DFT results

NbCrMo in Imma, #74 / r2SCAN / volume of the conventional unit cell (12 atoms) 185.5 Å³ / volume per atom 15.46 Å³
RbAgIn2Br8 in P-1, #2 / SevenNet-0 (machine-learned potential) / volume of the conventional unit cell (12 atoms) 411.6 Å³ / volume per atom 34.30 Å³